compound & space group & theory & result \\
\hline
orthorhombic Ca$_2$AsN$_3$ & Cmc2$_1$ & MACE-MPA-0 (machine-learned potential) & conventional cell volume (Z = 4) 373.6 Å³ \\
cubic V$_4$Co$_7$Ge$_6$ & Im$\bar{3}$m & DFT (PBE) & conventional cell volume (34 atoms) 434.2 Å³ \\
tetragonal NbPd$_3$Zn$_2$ & P4/mmm & DFT-LDA & conventional cell volume 83.50 Å³; number of formula units Z 1 \\
monoclinic ordered Sn$_{0.5}$Ge$_{0.5}$O$_2$ & Pc & r²SCAN+D3(BJ)-ATM & conventional cell volume (12 atoms) 188.9 Å³ \\